Calculated properties

r²SCAN predicts that Pd3Au2Sn8 in No. 65 has an energy above hull of 132 meV/atom, a cohesive energy of 3.63 eV/atom, a states at Fermi level of 0.45 per eV per atom, an unenhanced Sommerfeld coefficient of 13.8 mJ/(mol K²), a density of 9.30 g/cm³ and a formation energy with spin-orbit coupling of -0.146 eV/atom.
r²SCAN gives LaCuAuIn in No. 216 an energy above hull of 140 meV/atom, a cohesive energy of 3.92 eV/atom, a states at Fermi level of 0.37 per eV per atom, an unenhanced Sommerfeld coefficient of 3.52 mJ/(mol K²), a density of 9.77 g/cm³ and a formation energy with spin-orbit coupling of -0.514 eV/atom.
r²SCAN gives La3Pd4In7 in No. 12 an energy above hull of 9 meV/atom, a cohesive energy of 3.97 eV/atom, a states at Fermi level of 0.52 per eV per atom, an unenhanced Sommerfeld coefficient of 17.2 mJ/(mol K²) and a density of 8.39 g/cm³.
r²SCAN predicts that Eu2O2(SO4) (europium oxysulfate) in No. 15 has an energy above hull of 0.0 meV/atom, a cohesive energy of 5.27 eV/atom, a states at Fermi level of 0.11 per eV per atom, an unenhanced Sommerfeld coefficient of 2.25 mJ/(mol K²) and a density of 6.41 g/cm³.
r²SCAN gives Pt2RhS4 in No. 74 an energy above hull of 100 meV/atom, a cohesive energy of 4.54 eV/atom, a states at Fermi level of 0.52 per eV per atom, an unenhanced Sommerfeld coefficient of 8.54 mJ/(mol K²), a density of 8.41 g/cm³ and a formation energy with spin-orbit coupling of -0.449 eV/atom.
r²SCAN predicts that Sc4MgIr2 in No. 166 has an energy above hull of 36 meV/atom, a cohesive energy of 5.29 eV/atom, a states at Fermi level of 0.85 per eV per atom, an unenhanced Sommerfeld coefficient of 14.00 mJ/(mol K²), a density of 7.07 g/cm³ and a formation energy with spin-orbit coupling of -0.706 eV/atom.
r²SCAN predicts that BaNb3S6 in No. 193 has an energy above hull of 0.0 meV/atom, a cohesive energy of 5.52 eV/atom, a states at Fermi level of 0.37 per eV per atom, an unenhanced Sommerfeld coefficient of 8.7 mJ/(mol K²) and a density of 4.29 g/cm³.
r²SCAN predicts that ScPd8Bi2 in No. 12 has an energy above hull of 40 meV/atom, a cohesive energy of 4.21 eV/atom, a states at Fermi level of 0.44 per eV per atom, an unenhanced Sommerfeld coefficient of 11.4 mJ/(mol K²), a density of 11.42 g/cm³ and a formation energy with spin-orbit coupling of -0.409 eV/atom.
r²SCAN gives Ta2NbRu in No. 225 an energy above hull of 20 meV/atom, a cohesive energy of 7.45 eV/atom, a states at Fermi level of 0.59 per eV per atom, an unenhanced Sommerfeld coefficient of 5.56 mJ/(mol K²), a density of 13.93 g/cm³ and a formation energy with spin-orbit coupling of -0.300 eV/atom.
r2SCAN+U+rVV10 gives TlCrBrCl2 in No. 123 an energy above hull of 23 meV/atom, a states at Fermi level of 0.16 per eV per atom, an unenhanced Sommerfeld coefficient of 1.90 mJ/(mol K²), a density of 5.35 g/cm³ and a formation energy with spin-orbit coupling of -1.129 eV/atom.
r²SCAN gives Y2CuSn in No. 11 an energy above hull of 75 meV/atom, a cohesive energy of 4.42 eV/atom, a states at Fermi level of 0.45 per eV per atom, an unenhanced Sommerfeld coefficient of 4.28 mJ/(mol K²), a density of 6.04 g/cm³ and a formation energy with spin-orbit coupling of -0.577 eV/atom.
r²SCAN predicts that Zr2Ni2Ga in No. 127 has an energy above hull of 25 meV/atom, a cohesive energy of 5.28 eV/atom, a states at Fermi level of 0.58 per eV per atom, an unenhanced Sommerfeld coefficient of 6.85 mJ/(mol K²) and a density of 7.65 g/cm³.
r²SCAN predicts that La2Ni3AlSi4 in No. 115 has an energy above hull of 35 meV/atom, a cohesive energy of 5.17 eV/atom, a states at Fermi level of 0.39 per eV per atom, an unenhanced Sommerfeld coefficient of 9.2 mJ/(mol K²) and a density of 5.91 g/cm³.
r²SCAN predicts that Sc4ZrIn3 in No. 139 has an energy above hull of 62 meV/atom, a cohesive energy of 4.04 eV/atom, a states at Fermi level of 0.84 per eV per atom, an unenhanced Sommerfeld coefficient of 15.84 mJ/(mol K²) and a density of 5.67 g/cm³.
r²SCAN gives YAlSi in No. 109 an energy above hull of 0.0 meV/atom, a cohesive energy of 4.80 eV/atom, a states at Fermi level of 0.07 per eV per atom, an unenhanced Sommerfeld coefficient of 0.48 mJ/(mol K²) and a density of 3.93 g/cm³.
r²SCAN gives La2Pt8Ge in No. 38 an energy above hull of 0.0 meV/atom, a cohesive energy of 6.15 eV/atom, a states at Fermi level of 0.44 per eV per atom, an unenhanced Sommerfeld coefficient of 11.4 mJ/(mol K²), a density of 15.16 g/cm³ and a formation energy with spin-orbit coupling of -0.915 eV/atom.
r2SCAN+U gives NiPt2O2(AsO4) in C2/c an energy above hull of 143 meV/atom, a states at Fermi level of 0.11 per eV per atom, an unenhanced Sommerfeld coefficient of 2.7 mJ/(mol K²), a density of 9.01 g/cm³ and a formation energy with spin-orbit coupling of -0.934 eV/atom.
r²SCAN gives LaBe13 in Fm-3c an energy above hull of 0.0 meV/atom, a cohesive energy of 3.95 eV/atom, a states at Fermi level of 0.20 per eV per atom, an unenhanced Sommerfeld coefficient of 6.4 mJ/(mol K²) and a density of 3.02 g/cm³. As measured, it has a Sommerfeld coefficient of 7.8 mJ/(mol K²) and a density of 2.98 g/cm³ (X-ray density).
r²SCAN predicts that YCo3 in No. 63 has an energy above hull of 39 meV/atom, a cohesive energy of 4.67 eV/atom, a states at Fermi level of 0.65 per eV per atom, an unenhanced Sommerfeld coefficient of 6.12 mJ/(mol K²) and a density of 7.51 g/cm³.
r²SCAN predicts that Y5HfRh6 in No. 71 has an energy above hull of 10 meV/atom, a cohesive energy of 5.84 eV/atom, a states at Fermi level of 0.52 per eV per atom, an unenhanced Sommerfeld coefficient of 14.8 mJ/(mol K²), a density of 8.81 g/cm³ and a formation energy with spin-orbit coupling of -0.876 eV/atom.
r²SCAN gives La2FeRhGe4 in Amm2 an energy above hull of 52 meV/atom, a cohesive energy of 4.90 eV/atom, a states at Fermi level of 0.39 per eV per atom, an unenhanced Sommerfeld coefficient of 7.28 mJ/(mol K²) and a density of 7.39 g/cm³.
r²SCAN gives La4NiAg3 in No. 25 an energy above hull of 29 meV/atom, a cohesive energy of 3.86 eV/atom, a states at Fermi level of 0.89 per eV per atom, an unenhanced Sommerfeld coefficient of 16.80 mJ/(mol K²) and a density of 7.12 g/cm³.
r²SCAN predicts that Y2PtIn3 in No. 25 has an energy above hull of 108 meV/atom, a cohesive energy of 4.29 eV/atom, a states at Fermi level of 0.50 per eV per atom, an unenhanced Sommerfeld coefficient of 7.08 mJ/(mol K²), a density of 8.28 g/cm³ and a formation energy with spin-orbit coupling of -0.769 eV/atom.
r²SCAN predicts that NaSrCdF6 in No. 149 has an energy above hull of 99 meV/atom, a cohesive energy of 3.83 eV/atom, a states at Fermi level of 0.91 per eV per atom, an unenhanced Sommerfeld coefficient of 19.35 mJ/(mol K²) and a density of 3.86 g/cm³.
r²SCAN gives Zr2FeAs in No. 11 an energy above hull of 140 meV/atom, a cohesive energy of 5.41 eV/atom, a states at Fermi level of 0.52 per eV per atom, an unenhanced Sommerfeld coefficient of 4.88 mJ/(mol K²) and a density of 7.16 g/cm³.
r²SCAN gives CaHfAu4 in P4/mmm an energy above hull of 50 meV/atom, a cohesive energy of 4.32 eV/atom, a states at Fermi level of 0.35 per eV per atom, an unenhanced Sommerfeld coefficient of 4.92 mJ/(mol K²), a density of 14.26 g/cm³ and a formation energy with spin-orbit coupling of -0.641 eV/atom.
r2SCAN+rVV10 predicts that Ba6Bi2AsS in No. 14 has an energy above hull of 74 meV/atom, a cohesive energy of 3.85 eV/atom, a states at Fermi level of 0.38 per eV per atom, an unenhanced Sommerfeld coefficient of 8.9 mJ/(mol K²), a density of 5.25 g/cm³ and a formation energy with spin-orbit coupling of -1.382 eV/atom.
r²SCAN predicts that BaMgIn3 in I4mm has an energy above hull of 45 meV/atom, a cohesive energy of 2.64 eV/atom, a states at Fermi level of 0.38 per eV per atom, an unenhanced Sommerfeld coefficient of 4.45 mJ/(mol K²) and a density of 5.66 g/cm³.
r²SCAN gives MgRhGa in P-62m an energy above hull of 78 meV/atom, a cohesive energy of 3.86 eV/atom, a states at Fermi level of 0.35 per eV per atom, an unenhanced Sommerfeld coefficient of 2.52 mJ/(mol K²) and a density of 6.74 g/cm³.
r²SCAN predicts that Cu3GeF8 in No. 21 has an energy above hull of 126 meV/atom, a cohesive energy of 3.78 eV/atom, a states at Fermi level of 0.53 per eV per atom, an unenhanced Sommerfeld coefficient of 15.0 mJ/(mol K²) and a density of 4.27 g/cm³.
r²SCAN gives CrRuPt2 in No. 123 an energy above hull of 126 meV/atom, a cohesive energy of 5.47 eV/atom, a states at Fermi level of 1.02 per eV per atom, an unenhanced Sommerfeld coefficient of 9.60 mJ/(mol K²), a density of 15.79 g/cm³ and a formation energy with spin-orbit coupling of -0.183 eV/atom.
r²SCAN gives WCr2Al in Fm-3m an energy above hull of 62 meV/atom, a cohesive energy of 4.70 eV/atom, a states at Fermi level of 0.09 per eV per atom, an unenhanced Sommerfeld coefficient of 0.84 mJ/(mol K²), a density of 9.57 g/cm³ and a formation energy with spin-orbit coupling of -0.051 eV/atom.